Within r2SCAN with HSE06 band edges, V_Se in β-Ga2Se3 (4a site at x = 0.13, y = 0.41, z = 0.36, growth conditions giving the lowest defect formation energy) is found to have a formation energy ΔEf with the Fermi level at the center of the bandgap of 0.93 eV.
ordered LaSe0.8S0.2 (I4/mmm) was studied in r2SCAN+rVV10, where its formation enthalpy equals -2.30 eV atom⁻¹.
Within r2SCAN+U shifted to the HSE06 gap, BiMnPaO6 (P312) is found to have an ordinary-ray index of refraction at a wavelength of 589 nm of 2.77 and a refractive index nc at 589 nm of 2.78.
Within BLYP, Ga4AlN4P (R3m) is found to have an average DOS within approximately ±0.2 eV of the Fermi level of 0.063 states/eV per atom.
Within r²SCAN, Al8Cu4Nd (101) (I4/mmm) (terminated by Al over NdCu2Al2) is found to have a workfunction of 4.01 eV.
Within r²SCAN, Al3AuRhNiZr3 (P-6) is found to have a principal EFG component Vzz at the Zr site of 3.78 ×10²¹ V/m², a η of the EFG at Zr of 0.04, a magnitude of e²qQ/h at the Zr site of 16.1 MHz, a Zr NQR frequency ν_NQR (highest line) of 4.83 MHz, a principal EFG component Vzz at the Ni site of 2.39 ×10²¹ V/m² and a η of the EFG at Ni of 0.00.
Within r²SCAN, Ir2RhCo2 (Cmmm) is found to have a Co–Co nearest-neighbor distance of 2.30 Å, a Co–Rh nearest-neighbor distance of 2.50 Å and a Co–Ir nearest-neighbor distance of 2.63 Å.
Ca3Mg2Fe(CO3)6 (P-1) was studied in r2SCAN+U, where its 24 component of the elastic stiffness tensor in Voigt notation equals 5.0 GPa, its 25 component of the elastic stiffness tensor in Voigt notation equals 5.8 GPa, its 26 component of the elastic stiffness tensor in Voigt notation equals 1.9 GPa, its 34 component of the elastic stiffness tensor in Voigt notation equals -2.9 GPa, its 35 component of the elastic stiffness tensor in Voigt notation equals -10.7 GPa and its 36 component of the elastic stiffness tensor in Voigt notation equals 9.6 GPa.
Within HSE06+D3, AlLa3S6 (Cmc21) is found to have a computed band gap of 3.01 eV.
Ni2Ge2STe3 (R3m) was studied in r²SCAN, where its crystal density equals 6.154 g/cc, its mean nearest-neighbour distance equals 2.517 Å, its unit-cell parameter a equals 3.825 Å, its lattice parameter c equals 43.28 Å and its average distance from the Ni site to the atoms in its nearest-neighbour shell equals 2.470 Å.
Ga4Se3S (Cm) was studied in r2SCAN+D3(BJ), where its lowest q = 0 optical phonon frequency ν_opt (minus sign if imaginary) equals 62.19 1/cm.
Within r²SCAN, Sn4La3Sr3 (Amm2) is found to have a bulk modulus B0 of 42 GPa.